According to r²SCAN+rVV10 with HSE06 band edges, the MgI2/ZrNI vdW heterojunction has an electron barrier from ZrNI into MgI2 of 1.70 eV.